{"formula": "Bi2AsS2", "sg": "C2/m", "xc": "r2SCAN+rVV10", "formation enthalpy [eV/atom]": -0.30}
{"formula": "YGaOSe2", "sg": "P4/nmm", "xc": "MACE-MPA-0 (machine-learned potential)", "formation enthalpy [eV/atom]": -1.80}
{"formula": "rhombohedral Ca1 La2 Mn1 O6", "sg": "#148", "xc": "r2SCAN+rVV10", "formation enthalpy [eV/atom]": -3.25}
{"formula": "tetragonal I5 K1 Sn2", "sg": "#140", "xc": "r2SCAN+rVV10", "formation enthalpy [eV/atom]": -0.81}